First-principles data

Compound; Space group; Method; Result
VPd5Se; P4/mmm; PBEsol; "volume of the unit cell (7 atoms) 108.5 Å³; volume per atom 15.50 Å³"
B2 ZnPd; Pm-3m, cubic; SevenNet-l3i5 (machine-learned potential); volume of the unit cell (2 atoms) 28.99 Å³
CrMo2O6; Pnnm; r²SCAN+U; "volume of the unit cell 393.5 Å³; number of atoms in the cell 36"
IrAg2In3; P2/m, monoclinic; PBEsol; volume of the unit cell (Z = 1) 111.4 Å³
gamma-silicon nitride; Fd-3m, cubic; PET-OMat-S (machine-learned potential); "volume of the unit cell 472.2 Å³; number of formula units Z 8"
Ga6PAs4Sb; P3m1, trigonal; PET-OMAD-S (machine-learned potential); "volume of the unit cell (12 atoms) 277.8 Å³; volume per atom 23.15 Å³"
TaNbO5; Pmc2_1, orthorhombic; r2SCAN; "volume of the unit cell (Z = 2) 241.3 Å³; volume per atom 17.24 Å³"
cobalt diantimonide; Pa-3, cubic; MACE-MPA-0 (machine-learned potential); "volume of the unit cell (Z = 4) 242.6 Å³; volume per atom 20.22 Å³"